Calculated properties

HfGe (space group Pnma) | r²SCAN | calculated density: 11.49 g/cm3 | formation energy ΔE$_{cp}$ relative to the most competing phases: 2 meV per atom | cohesive energy per atom: 5.81 eV/atom | DOS at the Fermi level: 0.17 per eV per atom
Hf$_{3}$Eu$_{3}$Sb$_{4}$ (space group P$\bar{6}$m2) | r²SCAN | calculated density: 8.05 g/cm3 | formation energy ΔE$_{cp}$ relative to the most competing phases: 190 meV per atom | cohesive energy per atom: 4.33 eV/atom | DOS at the Fermi level: 0.71 per eV per atom
amorphous (ZnO)$_{0.52}$(GeO$_{2}$)$_{0.28}$(WO$_{3}$)$_{0.2}$ | r2SCAN+rVV10 (remark: a learned potential made the glass) | mass density (ρ): 5.58 g/cm3
amorphous W$_{64}$B$_{36}$ (at.%) | r²SCAN (remark: a learned potential made the glass) | mass density (ρ): 16.0 g/cm3
La3AlC3 (space group Pmma) | r²SCAN | calculated density: 5.18 g/cm3 | formation energy ΔE$_{cp}$ relative to the most competing phases: -14 meV per atom | cohesive energy per atom: 5.83 eV/atom | DOS at the Fermi level: 0.48 per eV per atom
Ni2WMoSe4Cl4 (space group P-6m2) | r2SCAN+rVV10 | calculated density: 5.87 g/cm3 | formation energy ΔE$_{cp}$ relative to the most competing phases: 13 meV per atom | cohesive energy per atom: 4.25 eV/atom
SrLaPS (space group R3m) | HSE | calculated density: 4.311 g/cm3 | mean nearest-neighbour (NN) spacing: 2.993 Å | unit-cell edge length a: 4.288 Å | unit cell dimension c: 21.01 Å | average P-site bond length (6 nearest neighbors): 3.005 Å
amorphous Mg58Al34Si8 oxide | a learned potential | mass density (ρ): 2.858 g/cm3 | number density: 85.087 atoms/nm³ | average coordination number of the cations: 4.531
BiPd$_{6}$Mg$_{4}$Sb (space group C2/m) | r²SCAN | calculated density: 8.661 g/cm3 | mean nearest-neighbour (NN) spacing: 2.729 Å | unit-cell edge length a: 13.74 Å | b: 4.588 Å | unit cell dimension c: 7.948 Å | β angle of the conventional unit cell: 125.3 deg
TaSiO4 (space group C2) | r²SCAN | calculated density: 5.52 g/cm3 | formation energy ΔE$_{cp}$ relative to the most competing phases: 104 meV per atom | cohesive energy per atom: 6.86 eV/atom | DOS at the Fermi level: 0.11 per eV per atom
RuCrSbO$_{6}$ (space group P4$_{2}$nm) | r2SCAN+U | calculated density: 6.37 g/cm3 | formation energy ΔE$_{cp}$ relative to the most competing phases: 6 meV per atom
Hf$_{3}$YN$_{4}$ (space group C2/m) | r²SCAN | calculated density: 11.58 g/cm3 | formation energy ΔE$_{cp}$ relative to the most competing phases: 34 meV per atom | cohesive energy per atom: 7.21 eV/atom | DOS at the Fermi level: 0.27 per eV per atom
MnSe2O7 (space group C2/c) | r2SCAN+U+rVV10 | calculated density: 3.59 g/cm3 | formation energy ΔE$_{cp}$ relative to the most competing phases: 113 meV per atom
SiZrON glass (39.7 at.% Si, 2.5 at.% Zr, 4 at.% O and 53.7 at.% N) | r2SCAN+rVV10 (remark: a learned potential made the glass) | mass density (ρ): 3.24 g/cm3
amorphous Fe$_{54}$Co$_{18}$Ta$_{18}$B$_{10}$ (at.%) | r²SCAN (remark: a learned potential made the glass) | mass density (ρ): 10.2 g/cm3
CdLi$_{4}$O$_{3}$ (space group R$\bar{3}$m) | r²SCAN | calculated density: 4.20 g/cm3 | formation energy ΔE$_{cp}$ relative to the most competing phases: 1 meV per atom | cohesive energy per atom: 3.79 eV/atom